First-principles data

Ca2LaHfAs4 [P2/m] by r²SCAN+rVV10 → elastic constant (C44) 48.4 GPa, elastic constant (C55) 45.4 GPa, elastic constant (C66) 33.7 GPa, elastic constant (C15) -16.5 GPa, elastic constant (C25) 19.1 GPa, elastic constant (C35) -0.8 GPa
AuBa2Ir [P2_1/m] by r2SCAN → elastic constant (C44) 16.0 GPa, elastic constant (C55) 15.0 GPa, elastic constant (C66) 16.7 GPa, elastic constant (C15) -8.6 GPa, elastic constant (C25) -1.7 GPa, elastic constant (C35) 0.7 GPa
MgPdF4 [Cmmm] by r2SCAN → elastic constant (C44) 50.9 GPa, elastic constant (C55) 19.2 GPa, elastic constant (C66) 8.5 GPa
As2BaO7Zn [P2_1/c] by r2SCAN → elastic constant (C46) -9.0 GPa
AgSr2Zn [P2_1/m] by r2SCAN → elastic constant (C46) -1.2 GPa
Ag8Pt [I4/mmm] by r2SCAN → elastic constant (C11) 171 GPa, elastic constant (C12) 75.5 GPa, elastic constant (C13) 104 GPa, elastic constant (C33) 143 GPa, elastic constant (C44) 54.9 GPa, elastic constant (C66) 20.9 GPa
BiCoZr [F-43m] by r2SCAN → elastic constant (C11) 260 GPa, elastic constant (C12) 66.1 GPa, elastic constant (C44) 56.3 GPa
Ba12Pd5Pt [C2/m] by r²SCAN+rVV10 → elastic constant (C46) -2.2 GPa
C26H20N2O8 [P-1] by r²SCAN+rVV10 → elastic constant (C11) 25.8 GPa, elastic constant (C12) 13.6 GPa, elastic constant (C13) 21.4 GPa, elastic constant (C22) 19.2 GPa, elastic constant (C23) 12.8 GPa, elastic constant (C33) 23.9 GPa
cubic H2Pr by r2SCAN → elastic constant (C11) 108 GPa, elastic constant (C12) 53.2 GPa, elastic constant (C44) 57.5 GPa
MgTiRhIn [P4mm] by r2SCAN → elastic constant (C11) 193 GPa, elastic constant (C12) 45.5 GPa, elastic constant (C13) 68.1 GPa, elastic constant (C33) 99.4 GPa, elastic constant (C44) 56.3 GPa, elastic constant (C66) 61.8 GPa
HgCdTe2 [Cm] by r²SCAN+rVV10 → elastic constant (C46) 4.6 GPa
Ba2Ca3Rh2 [C2/m] by r2SCAN → elastic constant (C11) 28.7 GPa, elastic constant (C12) 19.0 GPa, elastic constant (C13) 13.5 GPa, elastic constant (C22) 51.3 GPa, elastic constant (C23) 19.2 GPa, elastic constant (C33) 37.2 GPa
Ba2AlRuO6 [R-3m] by r2SCAN → elastic constant (C11) 243 GPa, elastic constant (C12) 87.6 GPa, elastic constant (C13) 69.3 GPa, elastic constant (C33) 296 GPa, elastic constant (C44) 50.4 GPa, elastic constant (C14) 5.5 GPa
ZrTiSn [P-62m] by r2SCAN → elastic constant (C11) 195 GPa, elastic constant (C12) 76.3 GPa, elastic constant (C13) 97.5 GPa, elastic constant (C33) 136 GPa, elastic constant (C44) 76.4 GPa
ScWMoO6 [P-31c] by r²SCAN+U → elastic constant (C11) 358 GPa, elastic constant (C12) 161 GPa, elastic constant (C13) 126 GPa, elastic constant (C33) 203 GPa, elastic constant (C44) 117 GPa, elastic constant (C15) 19.9 GPa
H5NO10P3Sm [P-1] by r²SCAN+rVV10 → elastic constant (C24) 12.4 GPa, elastic constant (C25) 4.4 GPa, elastic constant (C26) -1.3 GPa, elastic constant (C34) 11.8 GPa, elastic constant (C35) -0.1 GPa, elastic constant (C36) 3.5 GPa
GaRhY2 [P4/mmm] by r2SCAN → elastic constant (C11) 134 GPa, elastic constant (C12) 75.2 GPa, elastic constant (C13) 66.5 GPa, elastic constant (C33) 111 GPa, elastic constant (C44) 37.1 GPa, elastic constant (C66) 44.3 GPa
C4H13N3NiO6V2 [P-1] by r²SCAN+rVV10 → elastic constant (C45) -2.1 GPa, elastic constant (C46) 1.0 GPa, elastic constant (C56) -2.4 GPa
Al2CV6 [Immm] by r2SCAN → elastic constant (C11) 301 GPa, elastic constant (C12) 112 GPa, elastic constant (C13) 121 GPa, elastic constant (C22) 234 GPa, elastic constant (C23) 124 GPa, elastic constant (C33) 254 GPa
Ga3RhSi2Y3 [P-62m] by r2SCAN → elastic constant (C11) 168 GPa, elastic constant (C12) 56.0 GPa, elastic constant (C13) 67.7 GPa, elastic constant (C33) 201 GPa, elastic constant (C44) 94.0 GPa
CrTa2Se4 [C2/m] by r2SCAN → elastic constant (C11) 144 GPa, elastic constant (C12) 42.5 GPa, elastic constant (C13) 34.7 GPa, elastic constant (C22) 162 GPa, elastic constant (C23) 59.7 GPa, elastic constant (C33) 170 GPa
RhTa5W4 [P4/mmm] by r2SCAN → elastic constant (C11) 387 GPa, elastic constant (C12) 213 GPa, elastic constant (C13) 178 GPa, elastic constant (C33) 408 GPa, elastic constant (C44) 66.9 GPa, elastic constant (C66) 75.8 GPa